Compound & Space group & Functional & Largest electronic linear electro-optic coefficient r^el [pm/V] \\
\hline
HfTiO$_4$ (hafnium titanate) & I$\bar{4}$m2 & DFT-r2SCAN & 1.83 \\
Ge$_3$(PO$_4$)F$_3$ & R3 & DFT-r2SCAN & 0.32 \\